[r2SCAN] Cd2HgZnS4 (Pm), -1.5% isotropic strain within the (001) plane: atomic volume = 23.7 Å³ per atom
[HSE06] orthorhombic silicon(IV) selenide, substitutional chromium on the silicon site: (0/-) level relative to the valence band maximum = 0.88 eV, (0/-) level's depth below the conduction band minimum = 1.82 eV
[HSE06] HfZrGe2O8 (Cm): lowest Γ-point phonon frequency excluding acoustic modes (imaginary reported as negative) = 92.35 cm⁻¹
[r2SCAN+rVV10 with HSE06 band edges] rhombohedral CuAlO2 (01-12)/orthorhombic BaMgF4 (010) heterointerface: band offset VBM(film) − VBM(substrate) = 5.29 eV, band offset CBM(film) − CBM(substrate) = -0.67 eV
[r2SCAN] Pd2CuSb (Fm-3m): 11 component of the elastic stiffness tensor in Voigt notation = 147 GPa, 12 component of the elastic stiffness tensor in Voigt notation = 140 GPa, 44 component of the elastic stiffness tensor in Voigt notation = 51.1 GPa
[r2SCAN+rVV10] MoSi2N4/Mo0.75W0.25Te2 heterobilayer: binding energy between the layers = 18.37 meV/Å², interlayer separation = 3.607 angstrom, interfacial dipole step ΔV = -0.149 eV
[r2SCAN] Hf3TaMo4C8 (P63/mmc): shear modulus = 202 GPa, elastic modulus (E) = 499 GPa
[r2SCAN] Y2MgPd3 (P-3m1): Y 4d contribution to N(EF) in states per eV per Y atom = 0.72, Pd 4d contribution to N(EF) in states per eV per Pd atom = 0.15
[r2SCAN] LiTb2CuO2Se2 (P-4m2) (remark: 4f levels left out): distance to the convex hull = 4 meV/atom, ρ = 7.23 g/cm3
[r2SCAN] BaRh4Sb2O12 (I4/m): zz component of the Sb electric-field-gradient tensor in its principal axis system = 7.03 ×10²¹ V/m², η of the EFG at Sb = 0.21, Sb NQCC (absolute value) = 92.4 MHz, maximum antimony nuclear quadrupole resonance (NQR) frequency = 27.5 MHz
[PBEsol] Co2Ir (P-6m2) (remark: not the ground state): elastic stiffness constant C13 = 139.5 GPa, elastic stiffness constant C33 = 423.7 GPa, elastic stiffness constant C44 = 113.8 GPa, largest single-site spin moment (m_max) = 1.714 μ_B, Hill-averaged Poisson ratio = 0.275, aggregate compressional wave velocity VP = 5.565 km/s
[PBEsol] Lu2NiIn2Sn4 (Cmmm), (130) surface, spin-restricted: E_surf = 0.97 J m-2